When ScZrCo2Al [Imm2] is calculated with r2SCAN, the Sc 3d partial density of states at the Fermi level per eV per Sc atom is 0.46, the Zr 4d partial density of states at the Fermi level per eV per Zr atom is 0.65, the Co 3d partial density of states at the Fermi level per eV per Co atom is 0.38 and the Al 3p partial density of states at the Fermi level per eV per Al atom is 0.38.

When Sr$_{3}$In$_{3}$Sn$_{2}$ [Cmcm] is calculated with r2SCAN, the Sr 4d partial density of states at the Fermi level per eV per Sr atom is 0.48, the In 5s partial density of states at the Fermi level per eV per In atom is 0.098, the In 5p partial density of states at the Fermi level per eV per In atom is 0.40, the Sn 5s partial density of states at the Fermi level per eV per Sn atom is 0.081 and the Sn 5p partial density of states at the Fermi level per eV per Sn atom is 0.32.